Calculated properties

Q: What does r²SCAN give for wurtzite MgSe (+1% biaxial strain in the (0001) plane) (remark: without LO-TO splitting)?
A: The top optical phonon is 289 cm-1.

Task: estimate the r²SCAN result for AgCu2F6 (P21/c) (remark: without LO-TO splitting).
Answer: top optical phonon 526 cm-1

Q: What does r2SCAN+U give for MgTi2O4 (I4_1/a) (remark: without LO-TO splitting)?
A: The top optical phonon is 633 cm-1.

Task: estimate the PET-OMat-S (machine-learned potential) result for RbAg2PS4 (I-42m) (remark: without LO-TO splitting).
Answer: top optical phonon 495 cm-1

Task: estimate the PBEsol result for Nb2Ni4Al3Ge3 (I4/mmm) (remark: without LO-TO splitting).
Answer: top optical phonon 329 cm-1

Task: estimate the HSE06 result for ZrRhNiCu (Pmmm) (remark: without LO-TO splitting).
Answer: top optical phonon 237 cm-1

Task: estimate the LDA result for AuBiOSe (P4/nmm) (on the lattice of AgBiOSe) (remark: without LO-TO splitting).
Answer: top optical phonon 413 cm-1

Task: estimate the r2SCAN+rVV10 result for Ba(H2PO2)2 (Ccce) (remark: without LO-TO splitting).
Answer: top optical phonon 2433 cm-1

Task: estimate the r²SCAN result for Zn2Y6Ga3Si (I4mm) (remark: without LO-TO splitting).
Answer: top optical phonon 245 cm-1

Task: estimate the MEAM (force field) result for Ni3Fe2Co2 (Imm2) (remark: without LO-TO splitting).
Answer: top optical phonon 302 cm-1

Task: estimate the MACE-MPA-0 (machine-learned potential) result for TiVSi (P4/nmm) (remark: without LO-TO splitting).
Answer: top optical phonon 375 cm-1

Task: estimate the EAM (force field) result for Co4PtNi (P6/mmm) (at 6 GPa) (remark: without LO-TO splitting).
Answer: top optical phonon 330 cm-1